Computed values

the silver magnesium indium telluride AgMg2InTe4 (I-42m) was studied in DFT-r2SCAN, where its mean ε_∞ equals 6.70, its average static dielectric constant equals 8.9, its average polar optical phonon (POP) energy equals 26 meV and its mean phonon frequency equals 16 meV.